DFT results

Compound	Space group	Functional	Product λ⟨ω²⟩ of EPC constant and mean square phonon frequency [meV²]	r2SCAN logarithmically averaged phonon energy ħω_log, with the spin-orbit coupling correction if any [meV]
Cu1 Si2 Y1	Cmcm	r2SCAN meta-GGA	215.5	22.0